Calculated properties

compound	symmetry	system	functional	remark	result	experiment
V4CrSi3	I4/mcm, no. 140	-	r²SCAN	-	modulus of elasticity in shear 131 GPa; Young's modulus E 320 GPa; ν 0.22; density 5.57 g/cm3; bulk modulus −V(∂P/∂V) 190 GPa; universal elastic anisotropy (A_U) 0.11	-
NaH2PO4	P21/c	-	r²SCAN	-	energy above the convex hull 0.0 meV atom⁻¹; energy of cohesion 4.48 eV/atom; density 2.40 g/cm3	density 2.36 g/cm³
Rb2VI5	Cm, no. 8	-	r²SCAN+U+rVV10	-	spacing between the uppermost valence band and the next one of like spin 0.16 eV	-
Mg2Cd3TeS4	I-4m2, no. 119	-	GLLB-SC	-	calculated difference between the direct and fundamental band gaps (GLLB-SC) 0.14 eV	-
Ba2RhPtSn4	Amm2, no. 38	-	r²SCAN	-	interband part of Im ε(ω) at a photon energy of 0.5 eV 37; interband part of Im ε(ω) at a photon energy of 0.75 eV 24; interband part of Im ε(ω) at a photon energy of 1 eV 19; interband part of Im ε(ω) at a photon energy of 1.25 eV 14; interband part of Im ε(ω) at a photon energy of 1.5 eV 12; interband part of Im ε(ω) at a photon energy of 2 eV 11	-
La2MgZrO6	P2_1/c, no. 14	-	r²SCAN	without LO-TO splitting	highest Γ-point phonon frequency 678 1/cm	-
AgRuO3(10-14) surface	R-3, no. 148	outermost layer O, subsurface O and RuO	r²SCAN	-	site-projected magnetic moment of the outermost Ru atoms 0.35 μB	-
nowackiite (Cu6Zn3As4S12)	-	-	r²SCAN	-	Fröhlich coupling constant α for electrons 0.359; stabilisation energy of the electron polaron 12 meV; electron-polaron mass m_pol 0.66 m_0; dimensionless Fröhlich hole–phonon coupling constant 0.373; hole polaron stabilization energy 13 meV; m* (hole polaron) 0.75 m_0	-
FeIr2	C2/m	-	r²SCAN with spin–orbit coupling	-	magnetic anisotropy constant K 4.75 MJ/m³; magneto-crystalline anisotropy energy E_MCA 1.2 meV per magnetic atom	-
LiV2O5	Pmn2_1, no. 31	-	r²SCAN+U and HSE06	-	maximum longitudinal piezoelectric stress coefficient 0.94 C m⁻²; maximum d_33 over all directions 6.5 pC/N; max. shear d coefficient 12.8 pC/N; hydrostatic piezoelectric strain coefficient (magnitude) 8.8 pC/N; highest longitudinal piezoelectric coefficient g 67.0 mV m/N; max. thickness-mode k² 4.3 %	-
MnNi2InN	P4/mmm, no. 123	-	vdW-DF2	-	net spin moment 0.44 Bohr magnetons per atom	-
Y5Rh2Pt2	Cmce, no. 64	-	r²SCAN	-	hyperbolic bandwidth 0.00 eV; average imaginary part of the interband relative permittivity (800–2500 nm) 42	-
LiVO2(TeO3)	P2_12_12_1, no. 19	-	r²SCAN	-	pressure coefficient of the band gap dE_g/dP -105 meV/GPa; calculated change in band gap per unit volumetric strain 4.08 eV; calculated volume deformation potential of the minimum direct band gap 3.36 eV; bulk modulus −V(∂P/∂V) 38.8 GPa	-
KPbSbBr6	P-31c	-	r²SCAN+rVV10	-	cell volume per atom 36.8 Å^3/atom	-
YCl4	C2/m, no. 12	-	r²SCAN+rVV10	without LO-TO splitting	highest Γ-point phonon frequency 534 1/cm	-
Na5AtBr4	C2/m, no. 12	-	r²SCAN+rVV10	-	main component V_zz of the EFG tensor at At -11.5 ×10²¹ V/m²; EFG asymmetry parameter η at the At site 0.69	-